Computed values

HSE run on VGaMgO4 (Imma) finished: high-frequency dielectric constant ε∞ = 3.82, refractive index n = 1.96, birefringence = 0.065, normal-incidence reflectivity from ε∞ = 0.105, αel = 8.34 Å³ per formula unit
HSE run on In2AgAsTe2 (I-4m2) finished: high-frequency dielectric constant ε∞ = 9.92, refractive index n = 3.15, birefringence = 0.004, normal-incidence reflectivity from ε∞ = 0.268, αel = 33.8 Å³ per formula unit
r²SCAN run on AgYSrSe2S (Cmcm) finished: high-frequency dielectric constant ε∞ = 6.40, lattice contribution to the permittivity ε_latt = 10.1, refractive index n = 2.53, birefringence = 0.117, normal-incidence reflectivity from ε∞ = 0.188, αel = 22.7 Å³ per formula unit
r²SCAN and r²SCAN+rVV10 run on AlYBaSe4 (P2_1/m) (remark: has imaginary modes) finished: high-frequency dielectric constant ε∞ = 5.79, refractive index n = 2.41, birefringence = 0.092, normal-incidence reflectivity from ε∞ = 0.170, αel = 28.4 Å³ per formula unit, max. polar LO freq. = 425 cm-1
HSE run on Ti2ZrPb3O9 (Pmm2) finished: high-frequency dielectric constant ε∞ = 5.44, refractive index n = 2.33, birefringence = 0.047, normal-incidence reflectivity from ε∞ = 0.160, αel = 29.1 Å³ per formula unit
PBEsol+U run on MoTaO4 (Cmmm) (remark: has imaginary modes) finished: high-frequency dielectric constant ε∞ = 6.10, refractive index n = 2.47, birefringence = 0.385, normal-incidence reflectivity from ε∞ = 0.179, αel = 10.7 Å³ per formula unit, max. polar LO freq. = 802 cm-1
HSE run on ScMg2BiO6 (R3) finished: high-frequency dielectric constant ε∞ = 4.06, refractive index n = 2.01, birefringence = 0.025, normal-incidence reflectivity from ε∞ = 0.113, αel = 13.9 Å³ per formula unit
HSE run on HZO (P4/nbm) finished: high-frequency dielectric constant ε∞ = 4.64, refractive index n = 2.15, birefringence = 0.041, normal-incidence reflectivity from ε∞ = 0.134, αel = 8.68 Å³ per formula unit
r²SCAN+U and HSE06 run on Ni2GeF8 (C2/m) finished: high-frequency dielectric constant ε∞ = 2.33, lattice contribution to the permittivity ε_latt = 3.21, refractive index n = 1.53, birefringence = 0.012, normal-incidence reflectivity from ε∞ = 0.044, αel = 9.00 Å³ per formula unit
r²SCAN run on MgCa2N2 (P2_1/c) finished: high-frequency dielectric constant ε∞ = 5.45, lattice contribution to the permittivity ε_latt = 7.67, refractive index n = 2.33, birefringence = 0.137, normal-incidence reflectivity from ε∞ = 0.160, αel = 11.2 Å³ per formula unit
r²SCAN run on BaAg2ZrF8 (P2/m) (remark: has imaginary modes) finished: high-frequency dielectric constant ε∞ = 2.54, refractive index n = 1.59, birefringence = 0.033, normal-incidence reflectivity from ε∞ = 0.052, αel = 15.7 Å³ per formula unit, max. polar LO freq. = 565 cm-1
HSE run on Ag6SeSF2 (P1) finished: high-frequency dielectric constant ε∞ = 6.45, refractive index n = 2.54, birefringence = 0.232, normal-incidence reflectivity from ε∞ = 0.189, αel = 28.8 Å³ per formula unit
r²SCAN run on distrontium germanide (Fm-3m) finished: high-frequency dielectric constant ε∞ = 9.62, lattice contribution to the permittivity ε_latt = 6.60, refractive index n = 3.10, birefringence = 0.000, normal-incidence reflectivity from ε∞ = 0.263, αel = 19.8 Å³ per formula unit
r²SCAN run on Sc3Al5O12 (Ia-3d) finished: high-frequency dielectric constant ε∞ = 3.70, frequency of the lowest Γ-point optical mode = 134 cm-1, max. Gamma-point phonon frequency (incl. LO/TO splitting) = 926 cm-1
r²SCAN and r²SCAN+rVV10 run on Sb2S3 (P21/c) finished: high-frequency dielectric constant ε∞ = 8.03, lattice contribution to the permittivity ε_latt = 6.52, refractive index n = 2.83, birefringence = 0.544, normal-incidence reflectivity from ε∞ = 0.229, αel = 21.8 Å³ per formula unit [measured: Sb2S3 (amorphous): refractive index = 2.943 (at 800 nm, ellipsometry); Sb2S3 (phase not stated): electronic permittivity = 9.5 (single crystal, along c, 90 K, far-infrared reflectivity); Sb2S3 (stibnite, Pnma): size of the birefringence = 0.22 (single crystal, at 656 nm, difference of two measured principal indices)]
HSE run on VCuRb2S4 (Fddd) finished: high-frequency dielectric constant ε∞ = 4.29, refractive index n = 2.07, birefringence = 0.413, normal-incidence reflectivity from ε∞ = 0.122, αel = 25.9 Å³ per formula unit